Calculated properties

r²SCAN run on TiGeO4 (space group I4_1md), temperature: 300, carriers: electrons, doping: 19 finished: mobility of electrons at 300 K by AMSET along the second-best axis = 14 cm²/(V s), share of polar phonons in the pure crystal's scattering of electrons at 300 K = 98 %, rate at which polar phonons scatter electrons in the pure crystal at 300 K = 55.5 per ps, mobility with 10¹⁹ electrons per cm³ at 300 K by AMSET = 31 cm²/(V s), conductivity with 10¹⁹ electrons per cm³ at 300 K by AMSET = 49 S/cm, peak power factor with electrons at 300 K by AMSET along the best axis = 12.5 μW/(cm K²)